r²SCAN+U gives FeBi3O6 (space group Cmc21, #36) a max. AM spin splitting of 0.18 eV, an average altermagnetic (AM) splitting of opposite-spin bands of 0.029 eV and an E(lowest non-altermagnetic order) − E(lowest altermagnetic order) of -0.1 meV per magnetic atom.